Calculated properties

Compound; Space group; Functional; Result
tetragonal MnIrGa2; No. 123; PET-OMat-S (machine-learned potential); volume of the conventional unit cell (Z = 1) 56.37 Å³
SmSbO4; P21/c; r2SCAN; "volume of the conventional unit cell 311.8 Å³; number of formula units Z 4"
hexagonal CsVI3; No. 194; PBEsol; "volume of the conventional unit cell 376.5 Å³; number of atoms in the cell 10"
cubic HfMo2Mn; No. 216; r2SCAN; "volume of the conventional unit cell (16 atoms) 248.5 Å³; volume per atom 15.53 Å³"
LaHBr2; P63/mmc; r2SCAN+rVV10; "volume of the conventional unit cell 203.3 Å³; number of atoms in the cell 8"
monoclinic FeAu2Ag6; No. 12; PBEsol; volume of the conventional unit cell (Z = 2) 292.4 Å³
trigonal Rh2AlSi2; No. 164; r2SCAN; "volume of the conventional unit cell 71.80 Å³; number of formula units Z 1; volume per atom 14.36 Å³"
orthorhombic Zr2Ta2CoIrSi4; No. 21; PBEsol; volume of the conventional unit cell (20 atoms) 317.9 Å³
TiWTc2; Fm-3m; MS2; "volume of the conventional unit cell 236.0 Å³; number of atoms in the cell 16"
rhombohedral ordered Hf0.8Ti0.2C; No. 166; PBE; volume of the conventional unit cell (hexagonal axes, 30 atoms) 362.8 Å³
orthorhombic CsScSeTe; No. 25; PBEsol; "volume of the conventional unit cell 171.0 Å³; number of atoms in the cell 4"
Lu2IrH2; I4/mmm; r2SCAN+rVV10; volume of the conventional unit cell (10 atoms) 134.6 Å³
rock-salt ScSe; Fm-3m; r2SCAN; "volume of the conventional unit cell 162.7 Å³; number of formula units Z 4; volume per atom 20.34 Å³"
monoclinic ScHf6N; No. 15; r2SCAN+rVV10; "volume of the conventional unit cell (Z = 4) 638.1 Å³; volume per atom 19.94 Å³"
trigonal LuInGa2O6; No. 164; PBEsol; "volume of the conventional unit cell (Z = 1) 116.4 Å³; volume per atom 11.64 Å³"
trigonal RbIrS2; No. 164; PBEsol; "volume of the conventional unit cell 83.96 Å³; number of formula units Z 1; volume per atom 20.99 Å³"
cubic Co3PtSi8; No. 221; HISS; "volume of the conventional unit cell (12 atoms) 155.3 Å³; volume per atom 12.95 Å³"
Zr4TiVN6; P3m1; PBEsol; "volume of the conventional unit cell 129.8 Å³; number of formula units Z 1"
orthorhombic Ca3SiO; No. 74; PBEsol; volume of the conventional unit cell (Z = 4) 406.5 Å³
tetragonal AgCuIn2S4; No. 82; r2SCAN+D4; "volume of the conventional unit cell 361.0 Å³; number of formula units Z 2"
cubic LuIn3; No. 221; r2SCAN; volume of the conventional unit cell (Z = 1) 95.07 Å³
monoclinic PdCuZn4; No. 12; PBEsol; "volume of the conventional unit cell (12 atoms) 159.3 Å³; volume per atom 13.27 Å³"
rhombohedral ZnSnO3; No. 160; rigid-ion Morse (force field); "volume of the conventional unit cell (hexagonal axes) 172.9 Å³; number of formula units Z 3; volume per atom 11.53 Å³"
HfPt2; I4/mmm; LAK; "volume of the conventional unit cell (6 atoms) 106.8 Å³; volume per atom 17.80 Å³"